Calculated properties

La2CoMnO6 [P21/c] | r2SCAN+U | main component V_zz of the EFG tensor at La -10.2 ×10²¹ V/m² | asymmetry parameter of the electric field gradient at La 0.27 | absolute value of the nuclear quadrupole coupling constant of lanthanum 50.6 MHz | highest NQR transition frequency for La 10.8 MHz | main component V_zz of the EFG tensor at Co 10.5 ×10²¹ V/m² | asymmetry parameter of the electric field gradient at Co 0.13
NbInF6 [Fm-3m], (110) facet, terminated by 2 F over InNbF2 | r²SCAN | occupied surface-state energy relative to the VBM 0.50 eV | isotropic surface stress f (tensile positive) 0.3 N/m